[PBE] LaNi2Si2 (I4/mmm): unit cell volume = 164.3 Å³, number of atoms in the cell = 10
[PET-MAD-S 1.6 (machine-learned potential)] ScAl3O6 (P-3m1): unit cell volume (Z = 1) = 97.20 Å³